First-principles data

| Compound | Symmetry | Method | Volume of the conventional unit cell (18 atoms) [Å³] |
|---|---|---|---|
| tetragonal Ni6SiSe2 | I4mm | r2SCAN | 229.9 |